DFT results

formula; symmetry; case; method; work function [eV]
HfGe; Fm3̄m; (001) slab, film 21.5 angstroms in thickness; HSE06; 4.4
Sc₃ZrO; Cm; (100) slab, terminated by O over Zr; r2SCAN; 3.7
Ni₂SnAs; Pbcm; (211) slab, without spin polarization; r2SCAN+rVV10; 4.6
cubic silicon diphosphide; -; (111) slab, terminated by half a plane of P over 3 P; r2SCAN; 5.5
Mn₂Ga₅; P4/mbm; (100) slab, terminated by Ga over Ga and Ga; r2SCAN; 4.5
ordered Fe₃Ge₀.₅Si₀.₅; P4/mmm; (101) slab, terminated by 2 Fe over GeSi; r2SCAN; 3.8
NiAuBi₂; P3̄m1; (101̄1) slab, terminated by half a plane of Ni over Bi; r2SCAN; 4.4
zirconium monosulfide; P6₃/mmc; (101̄2) slab; r2SCAN+rVV10; 3.3
Nb₄Ru; R3̄m; (123̄5) slab; r2SCAN; 3.8
NaVS2; R3m; (10-11) surface, ending in S over V; r2SCAN; 5.1
SrNiSi3; I4mm; (101) surface, ending in Sr over Si and Si; r2SCAN; 2.0
Y₈CuAl₃; P6₃mc; (101̄1) slab, terminated by Y over 2 Y; r2SCAN; 3.3
Pd3Te2; Cmcm; (100) surface, 5.8 Å film; PBEsol; 4.6
CoIrP; F-43m; (100) surface, ending in P over CoIr; r2SCAN; 4.9
CsAlSb₄; Pnma; (101) slab; r2SCAN+rVV10; 3.6
Hf₂Au; I4/mmm; (103) slab, terminated by Hf₂Au over Hf₂Au; r2SCAN; 4.1